{"formula": "orthorhombic CrLaO3", "case": "at 600 K", "xc": "r2SCAN+U", "lattice thermal conductivity [W/(m K)]": 3.2, "isotopically pure lattice thermal conductivity [W/(m K)]": 3.2, "lattice thermal conductivity in 100 nm grains [W/(m K)]": 2.5, "lattice thermal diffusivity [mm²/s]": 0.98, "isochoric heat capacity [MJ/(m³ K)]": 3.28, "heat capacity weighted anharmonic linewidth percent of frequency": 4.2}
{"formula": "a-Hf–Al–Mg–O (21.2 at.% Hf, 8.9 at.% Al, 7.1 at.% Mg and 62.8 at.% O)", "xc": "r2SCAN+rVV10", "remark": "a learned potential made the glass", "harmonic heat capacity (100 K) [J/(g K)]": 0.133, "harmonic heat capacity (150 K) [J/(g K)]": 0.208, "harmonic heat capacity (200 K) [J/(g K)]": 0.269, "harmonic heat capacity (250 K) [J/(g K)]": 0.316, "harmonic heat capacity (300 K) [J/(g K)]": 0.351, "harmonic heat capacity (400 K) [J/(g K)]": 0.396}
{"formula": "PtMn3Ti4", "sg": "No. 229", "xc": "r²SCAN", "density [g/cm³]": 7.77, "cohesive energy [eV/atom]": 4.62, "states at Fermi level [per eV per atom]": 0.97}
{"formula": "MoV4", "sg": "No. 166", "case": "at 4 GPa", "xc": "AM05", "density of states within about 0.2 eV of the Fermi level [states/eV per atom]": 1.356}